We ran r²SCAN on a Ni3Al gate on amorphous ZrO2 (remark: a learned potential made the glass; this method failed a lab check: effective work function on HfO₂) and found that its effective work function is 4.152 eV. When LaPtCuGa5 (No. 44) is calculated with r²SCAN, the formation energy from the elements is -0.57 eV atom⁻¹. When Rb2PuI6 (No. 2) is calculated with r2SCAN+rVV10, the principal EFG component Vzz at the Rb site is -1.67 ×10²¹ V/m², the EFG asymmetry parameter η at the Rb site is 0.18, the modulus of the rubidium nuclear quadrupole coupling e²Qq/h is 5.39 MHz and the highest Rb NQR frequency is 2.71 MHz. When Rb3LaBr6 (No. 148) is calculated with GGA-PBEsol, the shear modulus (VRH average) is 3.91 GPa, the aggregate Young's modulus Y (VRH) is 10.53 GPa, the C11 is 19.70 GPa, the C12 is 11.67 GPa, the C13 is 8.22 GPa and the C33 is 12.37 GPa.